Simulation summary

orthorhombic HgMgBaF₆ (space group Imma, orthorhombic) by DFT (r2SCAN) => ⟨V_Bader⟩(Ba) 24.7 Å3, ⟨V_Bader⟩(Mg) 4.3 Å3, ⟨V_Bader⟩(Hg) 17.4 Å3, ⟨V_Bader⟩(F) 14.2 Å3
hexagonal Bi₃ZnHf₅ (space group P6₃/mcm, hexagonal) by DFT (r2SCAN) => ⟨V_Bader⟩(Hf) 17.2 Å3, ⟨V_Bader⟩(Zn) 19.5 Å3, ⟨V_Bader⟩(Bi) 29.3 Å3
EuCrAmSnO6 (space group F-43m) by r2SCAN+U => ⟨V_Bader⟩(Eu) 16.9 Å3, ⟨V_Bader⟩(Cr) 7.1 Å3, ⟨V_Bader⟩(Am) 18.6 Å3, ⟨V_Bader⟩(Sn) 8.7 Å3, ⟨V_Bader⟩(O) 12.1 Å3
cubic Ni₂Ta₃Si (space group Fd-3m, cubic) by DFT (r2SCAN) => ⟨V_Bader⟩(Ta) 16.2 Å3, ⟨V_Bader⟩(Ni) 12.3 Å3, ⟨V_Bader⟩(Si) 12.7 Å3
orthorhombic Ga₃Pt₅Ba (space group Cmcm, orthorhombic) by DFT (r2SCAN) => ⟨V_Bader⟩(Ba) 25.6 Å3, ⟨V_Bader⟩(Pt) 21.3 Å3, ⟨V_Bader⟩(Ga) 12.7 Å3
orthorhombic PtRh₃Nb₂ (space group Cmmm, orthorhombic) by DFT (r2SCAN) => ⟨V_Bader⟩(Nb) 12.6 Å3, ⟨V_Bader⟩(Rh) 16.1 Å3, ⟨V_Bader⟩(Pt) 17.4 Å3
RbAcAu2Sb2 (space group P-3m1) by r2SCAN+rVV10 => ⟨V_Bader⟩(Rb) 29.1 Å3, ⟨V_Bader⟩(Ac) 25.4 Å3, ⟨V_Bader⟩(Au) 30.5 Å3, ⟨V_Bader⟩(Sb) 35.2 Å3
cubic Co₄Cu₃O₁₂ (space group Im-3, cubic) by r2SCAN+U => ⟨V_Bader⟩(Cu) 7.8 Å3, ⟨V_Bader⟩(Co) 6.8 Å3, ⟨V_Bader⟩(O) 10.1 Å3
CsK2 (space group P63/mmc) by DFT (r2SCAN) => ⟨V_Bader⟩(Cs) 76.4 Å3, ⟨V_Bader⟩(K) 92.2 Å3
Sc6Pd5Bi (space group Immm) by DFT (r2SCAN) => ⟨V_Bader⟩(Sc) 11.3 Å3, ⟨V_Bader⟩(Pd) 25.8 Å3, ⟨V_Bader⟩(Bi) 31.1 Å3
triclinic C₂₂H₁₈ (space group P-1, triclinic) by r2SCAN+rVV10 => ⟨V_Bader⟩(C) 10.6 Å3, ⟨V_Bader⟩(H) 6.4 Å3
Zr4GaC2Bi (space group P-6m2) by DFT (r2SCAN) => ⟨V_Bader⟩(Zr) 14.3 Å3, ⟨V_Bader⟩(Ga) 25.8 Å3, ⟨V_Bader⟩(C) 15.1 Å3, ⟨V_Bader⟩(Bi) 29.8 Å3